DFT results

[PBE] PtPdGeSi (space group No. 6): volume of the conventional unit cell = 128.8 Å³, number of atoms in the cell = 8
[MS2] Ru3HfB (space group No. 221): unit cell volume = 67.76 Å³, number of atoms in the cell = 5
[PBEsol] Cd3Au4Ta3 (space group No. 123): unit-cell volume (Z = 1) = 179.8 Å³
[PBEsol] WRuAl2 (space group P4/mmm): volume of the unit cell (Z = 1) = 57.44 Å³, volume per atom = 14.36 Å³
[r²SCAN] Co3Nb2Si (space group No. 194): unit cell volume (Z = 2) = 150.6 Å³
[PBEsol] Bi2Ni2ScCe (space group No. 115): conventional cell volume (Z = 1) = 128.2 Å³
[PBEsol] Ga2GeSe (space group No. 122): unit cell volume = 377.6 Å³, number of formula units Z = 4
[LDA] ScZnSe2 (space group No. 123): volume of the conventional unit cell (Z = 1) = 76.48 Å³, volume per atom = 19.12 Å³
[r²SCAN] V4PdS8 (space group No. 119): unit cell volume = 459.4 Å³, number of atoms in the cell = 26, volume per atom = 17.67 Å³
[PBEsol] sodium oxide (Na2O) (space group No. 224): conventional cell volume = 125.8 Å³, number of formula units Z = 2
[PBEsol] Cu4LiCo7 (space group No. 25): unit cell volume (12 atoms) = 129.4 Å³, volume per atom = 10.78 Å³
[PBE+U] V2Mn2BaO8 (space group No. 148): volume of the conventional unit cell (hexagonal axes) = 544.8 Å³, number of atoms in the cell = 39, volume per atom = 13.97 Å³
[PET-OMat-S (machine-learned potential)] PdPt3Ni4Sn8 (space group I4mm): unit-cell volume = 592.1 Å³, number of formula units Z = 2
[r²SCAN] InScY2N4 (space group No. 47): unit cell volume = 107.4 Å³, number of formula units Z = 1, volume per atom = 13.43 Å³
[rev-vdW-DF2] MgCaP2TeSe5 (space group No. 1): volume of the unit cell (Z = 1) = 263.5 Å³
[LDA] Cd2Mg2SeTe3 (space group No. 47): cell volume V = 200.7 Å³, number of formula units Z = 1